Simulation summary

DFT (r2SCAN) predicts that cadmium germanium diphosphide chalcopyrite has a slope of the VB edge energy vs. temperature at room temperature in a fixed cell of 0.06 meV/K, a zero-point shift ΔE_VBM without lattice expansion of 18 meV and a VBM renormalization at room temperature without thermal expansion of 29 meV.
DFT (r2SCAN) gives ordered GeSe0.5S0.5 [P21/m] a slope of the VB edge energy vs. temperature at room temperature in a fixed cell of 0.07 meV/K, a zero-point shift ΔE_VBM without lattice expansion of 27 meV and a VBM renormalization at room temperature without thermal expansion of 36 meV.
DFT (r2SCAN) gives In3AlSb4 [P-43m] a fixed-lattice dE_CBM/dT at room temperature of -0.08 meV/K, a zero-point renormalization of the conduction band minimum at fixed lattice parameters of -7 meV and an electron–phonon renormalisation of the conduction band minimum at room temperature with fixed lattice parameters of -26 meV.
DFT (r2SCAN) predicts that chalcopyrite zinc tin diarsenide [I-42d] has a fixed-lattice dE_CBM/dT at room temperature of -0.07 meV/K, a zero-point renormalization of the conduction band minimum at fixed lattice parameters of -8 meV and an electron–phonon renormalisation of the conduction band minimum at room temperature with fixed lattice parameters of -25 meV.
DFT (r2SCAN) predicts that calcium monoaluminate [P21/m] has a slope of the VB edge energy vs. temperature at room temperature in a fixed cell of 0.24 meV/K, a zero-point shift ΔE_VBM without lattice expansion of 360 meV and a VBM renormalization at room temperature without thermal expansion of 392 meV.
DFT (r2SCAN) predicts that orthorhombic barium metatitanate has a slope of the VB edge energy vs. temperature at room temperature in a fixed cell of 0.19 meV/K, a zero-point shift ΔE_VBM without lattice expansion of 238 meV and a VBM renormalization at room temperature without thermal expansion of 260 meV.
DFT (r2SCAN) predicts that chalcopyrite silver indium disulfide has a slope of the VB edge energy vs. temperature at room temperature in a fixed cell of -0.03 meV/K, a zero-point shift ΔE_VBM without lattice expansion of 33 meV and a VBM renormalization at room temperature without thermal expansion of 11 meV.
DFT (r2SCAN) predicts that trizinc divanadate [C2/c] has a slope of the VB edge energy vs. temperature at room temperature in a fixed cell of 0.38 meV/K, a zero-point shift ΔE_VBM without lattice expansion of 243 meV and a VBM renormalization at room temperature without thermal expansion of 311 meV.